r2SCAN gives HoS (space group Fm-3m) (remark: metallic, and in good metals electrons carry most of the heat) a Pugh's ductility index (B/G) of 2.17, a longitudinal speed of sound of 4.67 km s⁻¹, a transverse sound velocity of 2.50 km s⁻¹, an average sound velocity of 2.79 km s⁻¹, a Debye temperature θ_D of 304 K and a κ_ph,min of 0.72 W/m·K.
r2SCAN predicts that TbOsB₄ (space group Pbam) (remark: metallic, and in good metals electrons carry most of the heat) has a Pugh's ductility index (B/G) of 1.26, a longitudinal speed of sound of 6.91 km s⁻¹, a transverse sound velocity of 4.29 km s⁻¹, an average sound velocity of 4.73 km s⁻¹, a Debye temperature θ_D of 649 K and a κ_ph,min of 1.8 W/m·K.
r²SCAN+rVV10 predicts that Ba₆Sn₂NF (space group Fm3̄m) (remark: metallic, and in good metals electrons carry most of the heat) has a Pugh's ductility index (B/G) of 1.42, a longitudinal speed of sound of 3.61 km s⁻¹, a transverse sound velocity of 2.17 km s⁻¹, an average sound velocity of 2.40 km s⁻¹, a Debye temperature θ_D of 223 K and a κ_ph,min of 0.43 W/m·K.
r2SCAN predicts that Fe₄Pt₅Ga (space group P4/mmm) (remark: metallic, and in good metals electrons carry most of the heat) has a Pugh's ductility index (B/G) of 2.61, a longitudinal speed of sound of 4.65 km s⁻¹, a transverse sound velocity of 2.34 km s⁻¹, an average sound velocity of 2.63 km s⁻¹, a Debye temperature θ_D of 324 K and a κ_ph,min of 0.89 W/m·K.
r2SCAN gives VNi4Al3 (space group P4/mmm) (remark: metallic, and in good metals electrons carry most of the heat) a Pugh's ductility index (B/G) of 2.32, a longitudinal speed of sound of 6.67 km s⁻¹, a transverse sound velocity of 3.49 km s⁻¹, an average sound velocity of 3.90 km s⁻¹, a Debye temperature θ_D of 509 K and a κ_ph,min of 1.5 W/m·K.
r²SCAN+rVV10 predicts that CoIrTe₄ (space group P2/m) (remark: metallic, and in good metals electrons carry most of the heat) has a Pugh's ductility index (B/G) of 2.36, a longitudinal speed of sound of 3.15 km s⁻¹, a transverse sound velocity of 1.64 km s⁻¹, an average sound velocity of 1.83 km s⁻¹, a Debye temperature θ_D of 191 K and a κ_ph,min of 0.44 W/m·K.
r2SCAN predicts that TiNiRh4Zn2 (space group P4/mmm) (remark: metallic, and in good metals electrons carry most of the heat) has a Pugh's ductility index (B/G) of 2.36, a longitudinal speed of sound of 5.73 km s⁻¹, a transverse sound velocity of 2.98 km s⁻¹, an average sound velocity of 3.34 km s⁻¹, a Debye temperature θ_D of 419 K and a κ_ph,min of 1.2 W/m·K.
r2SCAN gives TiCu₂Ga₃ (space group Cmmm) (remark: metallic, and in good metals electrons carry most of the heat) a Pugh's ductility index (B/G) of 1.96, a longitudinal speed of sound of 5.27 km s⁻¹, a transverse sound velocity of 2.90 km s⁻¹, an average sound velocity of 3.24 km s⁻¹, a Debye temperature θ_D of 400 K and a κ_ph,min of 1.1 W/m·K.
r2SCAN gives Au₇Zn₃ (space group C2/m) (remark: metallic, and in good metals electrons carry most of the heat) a Pugh's ductility index (B/G) of 8.25, a longitudinal speed of sound of 3.18 km s⁻¹, a transverse sound velocity of 1.03 km s⁻¹, an average sound velocity of 1.17 km s⁻¹, a Debye temperature θ_D of 137 K and a κ_ph,min of 0.45 W/m·K.
r²SCAN+rVV10 predicts that C₆H₁₁Cl₁₃N₂Zn₆ (space group C2) has a Pugh's ductility index (B/G) of 2.31, a longitudinal speed of sound of 2.86 km s⁻¹, a transverse sound velocity of 1.50 km s⁻¹, an average sound velocity of 1.67 km s⁻¹, a Debye temperature θ_D of 195 K and a κ_ph,min of 0.50 W/m·K.
r²SCAN+rVV10 gives Ce₃TiSb₅ (space group P6₃/mcm) (remark: metallic, and in good metals electrons carry most of the heat) a Pugh's ductility index (B/G) of 1.66, a longitudinal speed of sound of 3.96 km s⁻¹, a transverse sound velocity of 2.29 km s⁻¹, an average sound velocity of 2.54 km s⁻¹, a Debye temperature θ_D of 254 K and a κ_ph,min of 0.53 W/m·K.
r²SCAN+U gives Ba4Mn3TiO12 (space group R-3m) a Pugh's ductility index (B/G) of 1.80, a longitudinal speed of sound of 6.19 km s⁻¹, a transverse sound velocity of 3.50 km s⁻¹, an average sound velocity of 3.89 km s⁻¹, a Debye temperature θ_D of 494 K and a κ_ph,min of 1.3 W/m·K.
r2SCAN gives BaTiNiAs2 (space group I-4m2) a Pugh's ductility index (B/G) of 2.02, a longitudinal speed of sound of 4.36 km s⁻¹, a transverse sound velocity of 2.38 km s⁻¹, an average sound velocity of 2.66 km s⁻¹, a Debye temperature θ_D of 284 K and a κ_ph,min of 0.65 W/m·K.
r2SCAN gives EuPS₃ (space group P2₁/c) a Pugh's ductility index (B/G) of 1.84, a longitudinal speed of sound of 3.86 km s⁻¹, a transverse sound velocity of 2.17 km s⁻¹, an average sound velocity of 2.41 km s⁻¹, a Debye temperature θ_D of 251 K and a κ_ph,min of 0.56 W/m·K.
r2SCAN predicts that La₃Au₂Zn₉ (space group Immm) (remark: metallic, and in good metals electrons carry most of the heat) has a Pugh's ductility index (B/G) of 2.72, a longitudinal speed of sound of 3.72 km s⁻¹, a transverse sound velocity of 1.85 km s⁻¹, an average sound velocity of 2.07 km s⁻¹, a Debye temperature θ_D of 229 K and a κ_ph,min of 0.57 W/m·K.
r2SCAN predicts that GdPt2Si2 (space group P4/nmm) (remark: metallic, and in good metals electrons carry most of the heat) has a Pugh's ductility index (B/G) of 3.60, a longitudinal speed of sound of 4.41 km s⁻¹, a transverse sound velocity of 1.99 km s⁻¹, an average sound velocity of 2.24 km s⁻¹, a Debye temperature θ_D of 258 K and a κ_ph,min of 0.70 W/m·K.